AuNa2As (Cmcm) / DFT (r2SCAN) / cell volume V (16 atoms) 358.4 Å³
AlBSb2 (R3m) / DFT (PBEsol) / volume of the unit cell (hexagonal axes, 12 atoms) 281.4 Å³
spinel In2MgO4 (Fd-3m) / r2SCAN+rVV10 / unit cell volume 709.8 Å³ / number of atoms in the cell 56
AlSr3As3 (Cmce) / hybrid DFT (HSE06) / cell volume V (Z = 8) 1613 Å³
elpasolite GaKCs2F6 / r2SCAN+rVV10 / volume of the unit cell (Z = 4) 705.6 Å³
Ti2O5C2N2 (Cm) / r2SCAN+rVV10 / unit-cell volume (Z = 2) 286.9 Å³ / volume per atom 13.04 Å³
CuSbS (Pnma) / r2SCAN+rVV10 / unit cell volume (Z = 4) 265.8 Å³
CrP2 (P63/mmc) / DFT (r2SCAN) / volume of the unit cell 86.53 Å³ / number of atoms in the cell 6
InCo2Y2 (Immm) / DFT (PBEsol) / unit cell volume 190.8 Å³ / number of formula units Z 2 / volume per atom 19.08 Å³
GeBPO5 (P21/c) / r2SCAN+rVV10 / unit-cell volume 372.2 Å³ / number of atoms in the cell 32 / volume per atom 11.63 Å³
ordered Cd0.5Hg0.5C2N2Se0.5S1.5 (P1) / DFT (PBEsol) (remark: doubtful: two programs disagree under PBEsol) / cell volume V (14 atoms) 309.3 Å³
Rb2SnClBr5 (I4mm) / PET-OMAD-S (machine-learned potential) / unit cell volume (18 atoms) 587.8 Å³ / volume per atom 32.66 Å³
CrK2Te2 (C2/m) / r2SCAN+rVV10 / volume of the conventional unit cell (20 atoms) 709.8 Å³ / volume per atom 35.49 Å³
SnGe2SiSe8 (P-4) / PET-OMat-S (machine-learned potential) / unit cell volume 366.9 Å³ / number of formula units Z 1
ScZrF7 (P21) / r2SCAN+rVV10 / cell volume (Z = 2) 236.7 Å³
LiCd2InS4 (Cm) / DFT (r2SCAN) / unit cell volume (16 atoms) 387.4 Å³